Within r2SCAN+U shifted to the HSE06 gap, F₅Na₂V in C2/c is found to have a RI at 589 nm (along c) of 1.39, an index of refraction for b-polarized light (589 nm) of 1.44 and an index of refraction for 589 nm light polarized perpendicular to the bc-plane of 1.44.
Within r2SCAN+rVV10 shifted to the HSE06 gap, C₁₂H₉I₂N₃Pb in Cc is found to have a principal refractive index at 589 nm (3° from a) of 2.04, an index of refraction for b-polarized light (589 nm) of 2.25 and a refractive index at 589 nm nearly normal to the ab plane of 2.56.
C20H16N6O8S2 in P-1 was studied in r2SCAN+rVV10 shifted to the HSE06 gap, where its refractive index at 589 nm in a direction 45° from the b axis equals 1.60, its principal refractive index at 589 nm (18° from a) equals 2.08 and its n at 589 nm along the indicatrix axis 12° from the crystallographic c axis equals 2.35.
CaMn₃O₂₄Sr₇Ti₅ in Cm was studied in r2SCAN+U shifted to the HSE06 gap, where its RI at 589 nm (along c) equals 2.44, its index of refraction for b-polarized light (589 nm) equals 2.52 and its RI at 589 nm (along a) equals 2.53.
Within r2SCAN+rVV10 shifted to the HSE06 gap, Bi₃GaSe₆ in Cmc2₁ is found to have a RI at 589 nm (along a) of 5.10, an index of refraction for b-polarized light (589 nm) of 5.37 and a RI at 589 nm (along c) of 4.91.
Within r2SCAN+rVV10 shifted to the HSE06 gap, As₄Mg₃Rb₂Si in C222 is found to have a RI at 589 nm (along a) of 3.11, an index of refraction for b-polarized light (589 nm) of 3.00 and a RI at 589 nm (along c) of 3.13.
Cs2PtI4Br2 in I4/mmm was studied in r2SCAN+rVV10 shifted to the HSE06 gap, where its index of refraction at 589 nm for light polarized perpendicular to the c-axis equals 3.05 and its RI at 589 nm (along c) equals 2.43.
Within r2SCAN+rVV10 shifted to the HSE06 gap, Br₂FrH in C2/c is found to have a n at 589 nm along the indicatrix axis 15° from the crystallographic c axis of 1.59, a principal refractive index at 589 nm (45° from a) of 1.70 and an index of refraction for b-polarized light (589 nm) of 1.73.
Within r2SCAN+rVV10 shifted to the HSE06 gap, GeTe (germanium telluride) in Cmcm is found to have a RI at 589 nm (along a) of 2.52, an index of refraction for b-polarized light (589 nm) of 4.58 and a RI at 589 nm (along c) of 2.43. Measurements on GeTe (R3m) find a refractive index of 6. Measurements on GeTe (distorted rock-salt, R3m) find a refractive index of 6 (electronic part, low-frequency (long-wavelength) limit).
Within r2SCAN shifted to the HSE06 gap, AlGaMgO₄ in Imma is found to have a RI at 589 nm (along a) of 1.77, an index of refraction for b-polarized light (589 nm) of 1.76 and a RI at 589 nm (along c) of 1.77.
Within r2SCAN+rVV10 shifted to the HSE06 gap, Dy-BTC (C₉H₃DyO₆) is found to have an index of refraction at 589 nm for light polarized perpendicular to the c-axis of 1.51 and a RI at 589 nm (along c) of 1.60.
LiInSi2O6 in C2/c was studied in r2SCAN shifted to the HSE06 gap, where its index of refraction for 589 nm light polarized perpendicular to the bc-plane equals 1.67, its index of refraction for b-polarized light (589 nm) equals 1.68 and its RI at 589 nm (along c) equals 1.69.